Simulation summary

Ag₂GeSeS₂ (space group Cmc2₁), holes
functional: HSE06 with spin–orbit coupling
Seebeck coefficient α for a doping density of 1e+18/cm³ at 300 K: 551 μV/K
Seebeck coefficient α for a doping density of 1e+19/cm³ at 300 K: 355 μV/K
Seebeck coefficient α for a doping density of 1e+20/cm³ at 300 K: 180 μV/K
Seebeck coefficient α for a doping density of 1e+21/cm³ at 300 K: 69 μV/K

Cd₂Ge₂AsP₃ (space group C2), n-type carriers
functional: r2SCAN with spin–orbit coupling
Seebeck coefficient α for a doping density of 1e+18/cm³ at 300 K: -186 μV/K
Seebeck coefficient α for a doping density of 1e+19/cm³ at 300 K: -60 μV/K
Seebeck coefficient α for a doping density of 1e+20/cm³ at 300 K: -70 μV/K

CaBe₂P₂ (space group P-3m1), holes
functional: r2SCAN with spin–orbit coupling
remark: The undoped crystal's own electrons and holes change the coefficient by 10 μV/K or more up to 10¹⁸ per cm³ at 900 K, and the second set's often at heavier doping and lower temperature too. Those values hang on the gap, and on giving electrons and holes the same relaxation time. r2SCAN usually makes a gap too narrow. HSE06 gives these bands a gap of 1.36 eV
Seebeck coefficient α for a doping density of 1e+18/cm³ at 300 K: 432 μV/K
Seebeck coefficient α for a doping density of 1e+19/cm³ at 300 K: 245 μV/K
Seebeck coefficient α for a doping density of 1e+20/cm³ at 300 K: 93 μV/K
Seebeck coefficient α for a doping density of 1e+21/cm³ at 300 K: 26 μV/K

Sr₃CaTi₄O₁₂ (space group C2), holes
functional: r2SCAN with spin–orbit coupling
Seebeck coefficient α for a doping density of 1e+18/cm³ at 300 K: 733 μV/K
Seebeck coefficient α for a doping density of 1e+19/cm³ at 300 K: 535 μV/K
Seebeck coefficient α for a doping density of 1e+20/cm³ at 300 K: 339 μV/K
Seebeck coefficient α for a doping density of 1e+21/cm³ at 300 K: 155 μV/K

half-Heusler NbIrGe (space group F-43m), electrons
functional: HSE06 with spin–orbit coupling
Seebeck coefficient α for a doping density of 1e+18/cm³ at 300 K: -428 μV/K
Seebeck coefficient α for a doping density of 1e+19/cm³ at 300 K: -236 μV/K
Seebeck coefficient α for a doping density of 1e+20/cm³ at 300 K: -83 μV/K
Seebeck coefficient α for a doping density of 1e+21/cm³ at 300 K: -27 μV/K

KCdSb (space group P4/nmm), holes
functional: HSE06 with spin–orbit coupling
Seebeck coefficient α for a doping density of 1e+18/cm³ at 300 K: 120 μV/K
Seebeck coefficient α for a doping density of 1e+19/cm³ at 300 K: 248 μV/K
Seebeck coefficient α for a doping density of 1e+20/cm³ at 300 K: 84 μV/K
Seebeck coefficient α for a doping density of 1e+21/cm³ at 300 K: 33 μV/K

AgBiO₂ (space group P2₁/m), n-type carriers
functional: HSE06 with spin–orbit coupling
Seebeck coefficient α for a doping density of 1e+18/cm³ at 300 K: -403 μV/K
Seebeck coefficient α for a doping density of 1e+19/cm³ at 300 K: -212 μV/K
Seebeck coefficient α for a doping density of 1e+20/cm³ at 300 K: -68 μV/K

anti-Ruddlesden-Popper Na₄OI₂, n-type carriers
functional: r2SCAN with spin–orbit coupling
Seebeck coefficient α for a doping density of 1e+18/cm³ at 300 K: -338 μV/K
Seebeck coefficient α for a doping density of 1e+19/cm³ at 300 K: -155 μV/K
Seebeck coefficient α for a doping density of 1e+20/cm³ at 300 K: -43 μV/K

CuHg₂AlS₄ (space group I-4), holes
functional: HSE06 with spin–orbit coupling
Seebeck coefficient α for a doping density of 1e+18/cm³ at 300 K: 612 μV/K
Seebeck coefficient α for a doping density of 1e+19/cm³ at 300 K: 415 μV/K
Seebeck coefficient α for a doping density of 1e+20/cm³ at 300 K: 230 μV/K
Seebeck coefficient α for a doping density of 1e+21/cm³ at 300 K: 84 μV/K

CdAlCl₄ (space group P-1), n-type carriers
functional: r2SCAN with spin–orbit coupling
Seebeck coefficient α for a doping density of 1e+18/cm³ at 300 K: -470 μV/K
Seebeck coefficient α for a doping density of 1e+19/cm³ at 300 K: -275 μV/K
Seebeck coefficient α for a doping density of 1e+20/cm³ at 300 K: -109 μV/K
Seebeck coefficient α for a doping density of 1e+21/cm³ at 300 K: -24 μV/K

Ba₃Pt₂ZrO₉ (space group P6₃/mmc), holes
functional: HSE06 with spin–orbit coupling
Seebeck coefficient α for a doping density of 1e+18/cm³ at 300 K: 704 μV/K
Seebeck coefficient α for a doping density of 1e+19/cm³ at 300 K: 506 μV/K
Seebeck coefficient α for a doping density of 1e+20/cm³ at 300 K: 308 μV/K

BaAgP (space group P63/mmc), holes
functional: r2SCAN with spin–orbit coupling
remark: The undoped crystal's own electrons and holes change the coefficient by 10 μV/K or more up to 10¹⁸ per cm³ at 600 K and up to 10¹⁹ at 900 K, and the second set's often at heavier doping and lower temperature too. Those values hang on the gap, and on giving electrons and holes the same relaxation time. r2SCAN usually makes a gap too narrow. HSE06 gives these bands a gap of 0.74 eV
Seebeck coefficient α for a doping density of 1e+18/cm³ at 300 K: 382 μV/K
Seebeck coefficient α for a doping density of 1e+19/cm³ at 300 K: 200 μV/K
Seebeck coefficient α for a doping density of 1e+20/cm³ at 300 K: 65 μV/K

K(HF)(H₂PO₄) (space group P2₁/c), n-type carriers
functional: HSE06 with spin–orbit coupling
Seebeck coefficient α for a doping density of 1e+18/cm³ at 300 K: -411 μV/K
Seebeck coefficient α for a doping density of 1e+19/cm³ at 300 K: -219 μV/K
Seebeck coefficient α for a doping density of 1e+20/cm³ at 300 K: -71 μV/K

BaAg2SiSeS3 (space group P1), holes
functional: HSE06 with spin–orbit coupling
Seebeck coefficient α for a doping density of 1e+18/cm³ at 300 K: 386 μV/K
Seebeck coefficient α for a doping density of 1e+19/cm³ at 300 K: 198 μV/K
Seebeck coefficient α for a doping density of 1e+20/cm³ at 300 K: 62 μV/K

chalcopyrite copper aluminum ditelluride, holes
functional: HSE06 with spin–orbit coupling
Seebeck coefficient α for a doping density of 1e+18/cm³ at 300 K: 448 μV/K
Seebeck coefficient α for a doping density of 1e+19/cm³ at 300 K: 259 μV/K
Seebeck coefficient α for a doping density of 1e+20/cm³ at 300 K: 103 μV/K
Seebeck coefficient α for a doping density of 1e+21/cm³ at 300 K: 34 μV/K

C15 Laves phase BaPd₂, holes
functional: r2SCAN with spin–orbit coupling
remark: The undoped crystal's own electrons and holes change the coefficient by 10 μV/K or more up to 10²⁰ per cm³ at 300 K, up to 10²⁰ at 600 K and up to 10²¹ at 900 K, and the second set's often at heavier doping and lower temperature too. Those values, of which some even have their sign reversed, hang on the overlap, and on giving electrons and holes the same relaxation time. HSE06 gives these bands no gap
Seebeck coefficient α for a doping density of 1e+18/cm³ at 300 K: -28 μV/K
Seebeck coefficient α for a doping density of 1e+19/cm³ at 300 K: -28 μV/K
Seebeck coefficient α for a doping density of 1e+20/cm³ at 300 K: -26 μV/K
Seebeck coefficient α for a doping density of 1e+21/cm³ at 300 K: 7 μV/K

La3SbO7 (space group Cmcm), holes
functional: r2SCAN with spin–orbit coupling
Seebeck coefficient α for a doping density of 1e+18/cm³ at 300 K: 633 μV/K
Seebeck coefficient α for a doping density of 1e+19/cm³ at 300 K: 435 μV/K
Seebeck coefficient α for a doping density of 1e+20/cm³ at 300 K: 241 μV/K
Seebeck coefficient α for a doping density of 1e+21/cm³ at 300 K: 77 μV/K

SnTeSe₄ (space group P2/m), holes
functional: r2SCAN with spin–orbit coupling
remark: The undoped crystal's own electrons and holes change the coefficient by 10 μV/K or more up to 10²⁰ per cm³ at 300 K, up to 10²⁰ at 600 K and up to 10²¹ at 900 K, and the second set's often at heavier doping and lower temperature too. Those values hang on the overlap, and on giving electrons and holes the same relaxation time. r2SCAN can close a real gap. HSE06 gives these bands a gap of 0.22 eV
Seebeck coefficient α for a doping density of 1e+18/cm³ at 300 K: 54 μV/K
Seebeck coefficient α for a doping density of 1e+19/cm³ at 300 K: 79 μV/K
Seebeck coefficient α for a doping density of 1e+20/cm³ at 300 K: 155 μV/K
Seebeck coefficient α for a doping density of 1e+21/cm³ at 300 K: 72 μV/K